RbNa6SbO6 [R-3m] / DFT (r2SCAN) / energy above hull 49 meV/atom / cohesive energy 3.48 eV/atom / density 3.76 g/cm³ / formation energy with spin-orbit coupling -1.558 eV/atom
KFe(SO4)2·H2O [P21/m] / r²SCAN+U / energy above hull 0.0 meV/atom / density 2.80 g/cm³; vs observed: density = 2.839 g/cm³ (krausite, calculated from X-ray cell)
Cs₂LaAcO₄ [P2/m, No. 10] / DFT (r2SCAN) / energy above hull 8 meV/atom / cohesive energy 5.28 eV/atom / density 6.55 g/cm³ / formation energy with spin-orbit coupling -2.760 eV/atom
Te₂Se [P6₃mc, No. 186] / r²SCAN+rVV10 / energy above hull 56 meV/atom / cohesive energy 2.53 eV/atom / density 6.07 g/cm³ / formation energy with spin-orbit coupling 0.046 eV/atom
CaAl₃(BO₃)₄ [R32, No. 155] / DFT (r2SCAN) / energy above hull 44 meV/atom / cohesive energy 6.47 eV/atom / density 3.25 g/cm³
LiFe(AsO4)(OH) [P-1] / r²SCAN+U / energy above hull 0.0 meV/atom / density 3.87 g/cm³
3c-Fe₇Se₈ / DFT (r2SCAN) / energy above hull 105 meV/atom / cohesive energy 3.84 eV/atom / density 6.16 g/cm³
C₇H₅ClO₃ [P2₁/c, No. 14] / r²SCAN+rVV10 / energy above hull 192 meV/atom / cohesive energy 5.16 eV/atom / density 1.74 g/cm³
KNd₂NbO₆ [C2/m, No. 12] / DFT (r2SCAN) (remark: 4f levels left out) / energy above hull 0.0 meV/atom / density 5.66 g/cm³
PbZr₃O₈ [I4̄2m, No. 121] / DFT (r2SCAN) / energy above hull 45 meV/atom / cohesive energy 6.55 eV/atom / density 7.18 g/cm³ / formation energy with spin-orbit coupling -2.983 eV/atom
Tl₂CeSbS₄ [Imma, No. 74] / r²SCAN+rVV10 / energy above hull 49 meV/atom / cohesive energy 4.02 eV/atom / density 6.24 g/cm³ / formation energy with spin-orbit coupling -0.963 eV/atom
C24H26CuO4 [P-1] / r²SCAN+rVV10 / energy above hull 160 meV/atom / cohesive energy 4.93 eV/atom / density 1.52 g/cm³
K₆Br₅Cl [C2/m, No. 12] / r²SCAN+rVV10 / energy above hull 2 meV/atom / cohesive energy 3.22 eV/atom / density 2.71 g/cm³
La₂ZrO₅ [Pnma, No. 62] / DFT (r2SCAN) / energy above hull 20 meV/atom / cohesive energy 7.21 eV/atom / density 5.95 g/cm³
LiTcF₆ [Fm3̄m, No. 225] / DFT (r2SCAN) / energy above hull 14 meV/atom / cohesive energy 4.19 eV/atom / density 3.12 g/cm³
MnTiF6 [Fm-3m] / r²SCAN+U / energy above hull 5 meV/atom / density 2.87 g/cm³; vs observed: MnTiF6 (VF3 type, R-3c): density = 3.09 g/cm³ (powder, X-ray density)
Ba2Co(BO3)2 [C2/m] / r²SCAN+U / energy above hull 0.0 meV/atom / density 5.42 g/cm³
Li₂MgSnS₄ [I4̄, No. 82] / DFT (r2SCAN) / energy above hull 0.0 meV/atom / cohesive energy 3.71 eV/atom / density 2.66 g/cm³ / formation energy with spin-orbit coupling -1.217 eV/atom
Sr3Lu2O6 [I4/mmm] / DFT (r2SCAN) / energy above hull 125 meV/atom / cohesive energy 6.10 eV/atom / density 6.55 g/cm³
MnFeF₅ [C2/c, No. 15] / r²SCAN+U / energy above hull 17 meV/atom / density 3.71 g/cm³
Ca₆N₃Br₂F [P3̄m1, No. 164] / DFT (r2SCAN) / energy above hull 10 meV/atom / cohesive energy 4.37 eV/atom / density 3.43 g/cm³
H₂SeBr₆ [C2/c, No. 15] / r²SCAN+rVV10 / energy above hull 21 meV/atom / cohesive energy 1.99 eV/atom / density 3.82 g/cm³
Ge(PO₄)F [Pnma, No. 62] / DFT (r2SCAN) / energy above hull 0.0 meV/atom / cohesive energy 5.01 eV/atom / density 4.04 g/cm³
Rb₂LiNbS₄ [P1̄, No. 2] / r²SCAN+rVV10 / energy above hull 0.0 meV/atom / cohesive energy 4.23 eV/atom / density 2.98 g/cm³